First-principles data

monoclinic HfZrO4 (001) deposited on bcc Mo (100) by r²SCAN+rVV10 (remark: this method missed its lab check) → ion-clamped dielectric constant of the film perpendicular to its plane 4.78
orthorhombic ScAlN2 (010) deposited on fcc Rh (100) by r²SCAN+rVV10 (remark: this method missed its lab check) → ion-clamped dielectric constant of the film perpendicular to its plane 5.24